DFT results

crystal	space group	method	remark	result
NbKSe₂	P6₃/mmc	r2SCAN meta-GGA	-	volume of the conventional unit cell (8 atoms) 183.1 Å³; volume per atom 22.89 Å³
Sn3PbS4	Pm-3m	SevenNet-0 (machine-learned potential)	-	volume of the conventional unit cell (Z = 1) 203.8 Å³; volume per atom 25.47 Å³
Tl3CuBrCl4	C2/c	r2SCAN+rVV10	-	volume of the conventional unit cell 977.8 Å³; number of atoms in the cell 36
Fe3Co2Pd2	R3m	DFT-LDA	-	volume of the conventional unit cell (hexagonal axes, Z = 3) 246.2 Å³; volume per atom 11.73 Å³
NiPt₃Fe₂	P4/mmm	EAM (force field)	-	volume of the conventional unit cell 76.52 Å³; number of atoms in the cell 6
C₄H₆ClNO₆S₂	P2₁2₁2₁	r2SCAN+rVV10	-	volume of the conventional unit cell (80 atoms) 916.0 Å³; volume per atom 11.45 Å³
Hf3Fe	Pm-3n	DFT (PBEsol)	not the ground state	volume of the conventional unit cell (8 atoms) 145.8 Å³
C₁₈H₃₆I₂₀N₄	P1̄	r2SCAN+rVV10	-	volume of the conventional unit cell (Z = 1) 1323 Å³
VGe₂	I4/mmm	rSCAN	-	volume of the conventional unit cell (Z = 2) 86.57 Å³; volume per atom 14.43 Å³
CdHg2Se3	P3m1	Stillinger-Weber (force field)	-	volume of the conventional unit cell (6 atoms) 167.9 Å³; volume per atom 27.99 Å³
BaCd3O4	Cmmm	MACE-MPA-0 (machine-learned potential)	-	volume of the conventional unit cell 306.8 Å³; number of formula units Z 2; volume per atom 19.18 Å³
AlCu₂Ta	P4/mmm	DFT (PBEsol)	-	volume of the conventional unit cell 55.52 Å³; number of atoms in the cell 4
Ga₃Ag₄	Fmm2	DFT (PBEsol)	-	volume of the conventional unit cell (28 atoms) 468.8 Å³
AlGaCo	P4mm	r2SCAN meta-GGA	-	volume of the conventional unit cell (Z = 4) 160.2 Å³
TaSbSe5	I4mm	MACE-MPA-0 (machine-learned potential)	-	volume of the conventional unit cell 663.0 Å³; number of formula units Z 2
ScCuSnS3	P21/m	HSE06 hybrid DFT	-	volume of the conventional unit cell 240.4 Å³; number of formula units Z 2; volume per atom 20.04 Å³
Al₂NiCo	R3m	EAM (force field)	doubtful: it relaxed to a cell whose proportions differ from the given one's by over 8%	volume of the conventional unit cell (hexagonal axes) 163.9 Å³; number of atoms in the cell 12; volume per atom 13.66 Å³
PdBrF	P3m1	r2SCAN+rVV10	-	volume of the conventional unit cell (Z = 3) 179.1 Å³
TiSnPb₂O₆	P4mm	DFT (PBE)	-	volume of the conventional unit cell (10 atoms) 138.4 Å³
Pd₆TaSc	Amm2	r2SCAN meta-GGA	-	volume of the conventional unit cell (Z = 6) 741.9 Å³
PbCa₂SrSe₃S	P4/mmm	r2SCAN meta-GGA	-	volume of the conventional unit cell 221.2 Å³; number of formula units Z 1
ZrHfO4	R-3m	DFT (PBEsol)	-	volume of the conventional unit cell (hexagonal axes) 192.5 Å³; number of atoms in the cell 18
Al₂Ni₈P	Immm	r2SCAN meta-GGA	-	volume of the conventional unit cell 246.3 Å³; number of formula units Z 2
Ta2FeCoPt4	Cmmm	EAM (force field)	-	volume of the conventional unit cell (Z = 2) 232.0 Å³